MgMoN₂ [P6₃/mmc] by a model fitted to full electron-phonon transport (PBEsol, on bands fitted to HSE06's, with spin-orbit coupling) → best power factor with electrons, as a mean over directions, by a model fitted to full matrix elements 55 μW/(cm K²)